DFT results

Mg5Pd2Au (space group Pbam, No. 55)
functional: r²SCAN
energy above hull: 43 meV/atom
cohesive energy: 3.05 eV/atom
states at Fermi level: 0.28 per eV per atom
unenhanced Sommerfeld coefficient: 5.36 mJ/(mol K²)
density: 6.31 g/cm³
formation energy with spin-orbit coupling: -0.536 eV/atom

Y3Ir2PdAl3 (space group P-62m)
functional: r²SCAN
energy above hull: 48 meV/atom
cohesive energy: 5.54 eV/atom
states at Fermi level: 0.52 per eV per atom
unenhanced Sommerfeld coefficient: 11.16 mJ/(mol K²)
density: 8.03 g/cm³
formation energy with spin-orbit coupling: -0.924 eV/atom

Cs2Al2O(AsO4)2 (space group P-1, No. 2)
functional: r²SCAN
vibrational entropy (50 K): 58 J/(mol K)
vibrational entropy (100 K): 135 J/(mol K)
vibrational entropy (200 K): 261 J/(mol K)
vibrational entropy (298 K): 360 J/(mol K)
vibrational entropy (600 K): 574 J/(mol K)
vibrational entropy (1000 K): 753 J/(mol K)

NbMo3Se8 (space group P-6m2, No. 187)
functional: PBEsol+DMFT
electronic heat capacity coefficient γ: 8.09 mJ/(mol K²)

Ga4SiO8 (space group C2/m, No. 12)
functional: r²SCAN
vibrational entropy (50 K): 6 J/(mol K)
vibrational entropy (100 K): 39 J/(mol K)
vibrational entropy (200 K): 122 J/(mol K)
vibrational entropy (298 K): 202 J/(mol K)
vibrational entropy (600 K): 386 J/(mol K)
vibrational entropy (1000 K): 541 J/(mol K)

Ti4MoPd3 (space group P4/mmm)
functional: r²SCAN
energy above hull: 55 meV/atom
cohesive energy: 5.02 eV/atom
states at Fermi level: 0.94 per eV per atom
unenhanced Sommerfeld coefficient: 17.60 mJ/(mol K²)
density: 8.00 g/cm³

TlHoS2 (space group R-3m)
functional: r2SCAN+rVV10
isochoric heat capacity (50 K): 40.4 J/(mol K)
isochoric heat capacity (100 K): 67.6 J/(mol K)
isochoric heat capacity (200 K): 88.8 J/(mol K)
isochoric heat capacity (298 K): 94.4 J/(mol K)
isochoric heat capacity (600 K): 98.4 J/(mol K)
isochoric heat capacity (1000 K): 99.2 J/(mol K)

Ba2GeSi2 (space group C2/m, No. 12)
functional: r²SCAN
energy above hull: 103 meV/atom
cohesive energy: 3.92 eV/atom
states at Fermi level: 0.39 per eV per atom
unenhanced Sommerfeld coefficient: 4.65 mJ/(mol K²)
density: 4.61 g/cm³